Simulation summary

Calculations on β-VO(PO4) in Pnma with DFT-r2SCAN yield a ∂Eg/∂p of 6.5 meV/GPa, a calculated dE_g/d ln V of -0.26 eV, a calculated hydrostatic deformation potential of the lowest direct gap (dE/d ln V) of -0.22 eV and an incompressibility K of 40.5 GPa.

Calculations on Nb5Ag in Cmmm (+3% uniaxial strain along [100], other dimensions held) with DFT-PBEsol yield a lowest ω_opt(Γ) (< 0 if imaginary) of 89.29 cm-1.

With r2SCAN+rVV10, we obtain for Tl3ScPu3S8 in R-3m a thallium electric field gradient (Vzz) of -7.61 ×10²¹ V/m², a ηQ(Tl) of 0.20, a scandium electric field gradient (Vzz) of 0.40 ×10²¹ V/m², a ηQ(Sc) of 0.00, a magnitude of CQ(Sc) of 2.11 MHz and a highest nuclear quadrupole resonance frequency of scandium of 0.452 MHz.

Calculations on glassy 61.5SiO2·28.6GeO2·5.5P2O5·4.4B2O3 with r2SCAN with HSE06's shift (remark: a learned potential made the glass) yield a calculated Tauc band gap of 6.299 eV and a n(633 nm) of 1.520.

Experimentally, LiN3 (C2/m) has a density of 1.83 g/cm³ (monoclinic). With DFT-r2SCAN, we obtain for LiN3 in C2/m an energy above the ground-state hull of 52 meV atom⁻¹, an energy of cohesion of 4.15 eV per atom and a mass density of 1.90 g/cm³.

With DFT-HSE06, we obtain for a (110) film of EuIn4 (approximately 9 Å thick, with Mg on the outermost In sites) an E_vac − EF of 3.23 eV.

Calculations on ZrPdSi in Pnma, no. 62 with DFT-r2SCAN yield a mean Bader charge on zirconium atoms of 1.60 e, a mean Bader charge on palladium atoms of -0.95 e and a mean Bader charge on silicon atoms of -0.65 e.

Calculations on Fe2(PO4)3 in R-3c, no. 167 with r2SCAN+U yield an elastic shear modulus of 33.2 GPa, a Young's modulus of elasticity of 88.2 GPa, a Poisson's ratio of 0.33, a mass density of 2.69 g/cm³, an incompressibility K of 80.1 GPa and a universal anisotropy factor AU of 1.5.

Calculations on Ni2Ru in C2/m, no. 12 with DFT-r2SCAN yield a ruthenium electric field gradient (Vzz) of -1.37 ×10²¹ V/m², a ηQ(Ru) of 0.92, a magnitude of CQ(Ru) of 15.3 MHz and a highest nuclear quadrupole resonance frequency of ruthenium of 4.10 MHz.

Calculations on Ba3IrCl2 in C2/m, no. 12 with r2SCAN+rVV10 yield a mean Bader basin volume V_Bader of Ba of 29.4 Å³, a mean Bader basin volume V_Bader of Ir of 40.7 Å³ and a mean Bader basin volume V_Bader of Cl of 34.4 Å³.

With DFT-r2SCAN, we obtain for LaRh2Sn in P63/mmc a calculated band gap of 0.00 eV.

With DFT-r2SCAN, we obtain for Te substituting for Sn in pyrite-type SnO2 in Pa-3 (1 in 8) a lattice constant a of 5.141 Å, an average of the 6 shortest interatomic distances from the doping site of 2.167 Å and a ΔV_atom/V_atom of 2.347 %.

Calculations on CaLaNi4Si2 in P-6m2, no. 187 with DFT-r2SCAN yield a Ca 3d PDOS at EF (states/eV/Ca atom) of 0.25, a La 5d PDOS at EF (states/eV/La atom) of 0.73, a La 4f PDOS at EF (states/eV/La atom) of 0.064, a Ni 3d PDOS at EF (states/eV/Ni atom) of 0.47 and a Si 3p PDOS at EF (states/eV/Si atom) of 0.38.

With HSE06+SOC, we obtain for an InAs/Al0.125Ga0.875As0.1875Sb0.8125 heterostructure grown on InP(001) a ΔEc (Al0.125Ga0.875As0.1875Sb0.8125 relative to InAs) of 0.971 eV, a ΔEv (InAs relative to Al0.125Ga0.875As0.1875Sb0.8125) of -0.486 eV, a calculated bandgap of InAs of 0.319 eV and a calculated bandgap of Al0.125Ga0.875As0.1875Sb0.8125 of 0.803 eV.

With DFT-r2SCAN, we obtain for CaNb4O11 in P6322, no. 182 a ΔE(VB1–VB2) of 0.00 eV.

Calculations on Y3In5 in Cmcm, no. 63 with DFT-r2SCAN yield a median phonon energy weighted by contribution to the resistivity at 77 K of 9.6 meV.

Calculations on In0.9375Ga0.0625As0.1875P0.8125/In0.6875Al0.3125As0.6875P0.3125 on InP(001) with HSE06+SOC yield a ΔEc (In0.6875Al0.3125As0.6875P0.3125 relative to In0.9375Ga0.0625As0.1875P0.8125) of 0.185 eV, a ΔEv (In0.9375Ga0.0625As0.1875P0.8125 relative to In0.6875Al0.3125As0.6875P0.3125) of -0.069 eV, a calculated bandgap of In0.9375Ga0.0625As0.1875P0.8125 of 1.192 eV and a calculated bandgap of In0.6875Al0.3125As0.6875P0.3125 of 1.308 eV.

With DFT-r2SCAN, we obtain for Mn2Rh3Ir3 in Pmmm a V/N of 13.8 Å³/atom.

Calculations on NaCdVO4 in Cmcm, no. 63 with DFT-r2SCAN yield a me* of 1.40 mₑ.

Calculations on a random alloy of CdSiP1.786As0.214 in I-42d, no. 122 with DFT-HSE06 yield a calculated band gap in the presence of spin-orbit coupling of 1.94 eV.

With DFT-r2SCAN, we obtain for FeCo4Ga3 in R-3m a d(log moment)/d(log volume) of 1.10 and an incompressibility K of 179 GPa.

Calculations on Bi2OSe2 in Cmc21, no. 36 with r2SCAN+SOC (remark: The undoped crystal's own electrons and holes change the coefficient by 10 μV/K or more up to 10¹⁸ per cm³ at 600 K and up to 10¹⁹ at 900 K, and the second set's often at heavier doping and lower temperature too. Those values, of which some even have their sign reversed, hang on the gap, and on giving electrons and holes the same relaxation time. r2SCAN usually makes a gap too narrow. HSE06 gives these bands a gap of 0.79 eV) yield an intrinsic Seebeck coefficient along the a axis at room temperature of -517 μV K⁻¹, an intrinsic Seebeck coefficient along the a axis at 600 K of -277 μV K⁻¹, an intrinsic Seebeck coefficient along the a axis at 900 K of -224 μV K⁻¹, a thermoelectric power of the undoped crystal parallel to the b axis at room temperature of -526 μV K⁻¹, a thermoelectric power of the undoped crystal parallel to the b axis at 600 K of -263 μV K⁻¹ and a thermoelectric power of the undoped crystal parallel to the b axis at 900 K of -207 μV K⁻¹.

With DFT-r2SCAN, we obtain for Hf2Ni2Rh4C in I4/mmm, no. 139 a CIE L* of 79, a CIELAB a* of 0.00, a CIELAB b* of 2 and a CIELAB chroma C* of 2.

With r2SCAN+SOC, we obtain for YCuMgTe3 in P21/m, no. 11 (remark: The undoped crystal's own electrons and holes change the coefficient by 10 μV/K or more up to 10¹⁸ per cm³ at 600 K and up to 10¹⁹ at 900 K, and the second set's often at heavier doping and lower temperature too. Those values hang on the gap, and on giving electrons and holes the same relaxation time. r2SCAN usually makes a gap too narrow. HSE06 gives these bands a gap of 0.88 eV) a σ/τ (no doping, third principal direction, T = 300 K) of 1.5e-05 ×10¹⁸ per Ω m s, a σ/τ (no doping, third principal direction, T = 600 K) of 0.0055 ×10¹⁸ per Ω m s and a σ/τ (no doping, third principal direction, T = 900 K) of 0.048 ×10¹⁸ per Ω m s.